## alpha-CsSnI3 in Pm-3m
MACE-MPA-0 (machine-learned potential) results
conventional cell volume: 248.4 Å³
number of formula units Z: 1

## BePbF$_{6}$ in P2$_{1}$/c
r2SCAN results
volume of the unit cell: 483.5 Å³
number of formula units Z: 4
volume per atom: 15.11 Å³

## BiZn7O3F13 in P21/m
r2SCAN+rVV10 results
volume of the unit cell (Z = 2): 560.6 Å³
volume per atom: 11.68 Å³

## CdZnO2 in I-42d
LDA results
unit cell volume: 213.6 Å³
number of formula units Z: 4
volume per atom: 13.35 Å³

## ZrNiAl in P63/mmc
SCAN+rVV10 results
unit cell volume (6 atoms): 93.42 Å³

## CdTi$_{2}$ in Fmmm
PBEsol results
unit cell volume: 211.3 Å³
number of formula units Z: 4
volume per atom: 17.61 Å³

## Y$_{2}$SrO$_{2}$ in I4/mmm
r2SCAN+rVV10 results
volume of the unit cell (Z = 2): 275.8 Å³
volume per atom: 27.58 Å³

## CuPS$_{2}$ in Pnma
PBE+D3(BJ) results
cell volume V (16 atoms): 280.7 Å³

## SeOF$_{2}$ in Pca2$_{1}$
r2SCAN+rVV10 results
cell volume V (Z = 4): 245.8 Å³

## VZrSiN in R3m
PET-OMat-S (machine-learned potential) results
volume of the unit cell (hexagonal axes): 163.3 Å³
number of formula units Z: 3

## ScY2P in R-3m
optB88-vdW results
volume of the unit cell (hexagonal axes, Z = 3): 324.9 Å³

## RbIn4 in I4/mmm
BEEF-vdW results
conventional cell volume: 349.4 Å³
number of atoms in the cell: 10